Computed values

We ran HSE06 on zinc tetraborate(110) [Cmcm] (top layer BO, then 3 O, from the bulk band edges) and found that its surface ionization energy is 8.32 eV.